First-principles data

Sc5TeSe5 [C2/m, No. 12] / r2SCAN / Sc–Se nearest-neighbor distance 2.66 Å / Sc–Te nearest-neighbor distance 2.77 Å